Calculated properties

tetragonal SrCuSF [P4/nmm]
functional: vdW-DF3-opt2
cell volume V (8 atoms): 132.5 Å³

MgZnO2 [P4/mmm]
functional: PBEsol
volume of the unit cell (4 atoms): 38.24 Å³

monoclinic Fe₃GaO₆ [C2/m]
functional: r2SCAN+U
unit cell volume (80 atoms): 868.8 Å³
volume per atom: 10.86 Å³

rhombohedral Sc₂In₂AlN₅ [R3m]
functional: PET-OMAD-S+D3(BJ) (machine-learned potential)
volume of the unit cell (hexagonal axes): 326.2 Å³
number of atoms in the cell: 30

orthorhombic Ce₄NiSb₄ [Immm]
functional: r2SCAN
unit cell volume: 1095 Å³
number of formula units Z: 4

cubic PCl₅ [P4̄3m]
functional: r2SCAN+D4
unit cell volume: 178.7 Å³
number of formula units Z: 1

NaCl-type LiBr
functional: LDA
unit cell volume (8 atoms): 149.7 Å³

monoclinic Ca₄Cu₃AuGa₂ [Cm]
functional: PBEsol
unit cell volume (Z = 2): 412.0 Å³

rhombohedral TlPt₂O₃ [R3̄m]
functional: r2SCAN+rVV10
conventional cell volume (hexagonal axes, 36 atoms): 586.8 Å³

chalcopyrite CdGeAs₂ [I4̄2d]
functional: PBEsol
cell volume (Z = 4): 399.4 Å³
volume per atom: 24.96 Å³

Na2BeSi5 [I-42d]
functional: r2SCAN
volume of the conventional unit cell (32 atoms): 574.4 Å³
volume per atom: 17.95 Å³

LaScPt2Sn2 [P-3m1]
functional: r2SCAN
conventional cell volume: 134.7 Å³
number of formula units Z: 1